Calculated properties

PET-OMat-S (machine-learned potential) gives B2Al4N5As (space group P3m1) a volume of the unit cell (Z = 1) of 134.2 Å³.
r²SCAN predicts that tetragonal Pd4Ag5 (space group I4/mmm) has a unit-cell volume of 290.3 Å³ and a number of formula units Z of 2.
r²SCAN+SOC gives tetragonal BaCaZn (space group I4mm) a unit cell volume of 217.5 Å³ and a number of atoms in the cell of 6.
r²SCAN+D4 gives triclinic As3PS6 (space group P1) a cell volume of 242.1 Å³ and a number of formula units Z of 1.
r²SCAN predicts that orthorhombic CaFe4O6 (space group Cmcm) has a unit-cell volume of 458.5 Å³ and a number of atoms in the cell of 44.
r²SCAN gives trigonal MgZnO2 (space group P3m1) a unit cell volume of 141.7 Å³ and a number of formula units Z of 3.
HSE predicts that PdPtS2 (space group P42/m) has a volume of the unit cell (16 atoms) of 273.6 Å³.
optB88-vdW predicts that hexagonal TiNiGa (space group P-62m) has a volume of the conventional unit cell (9 atoms) of 124.9 Å³.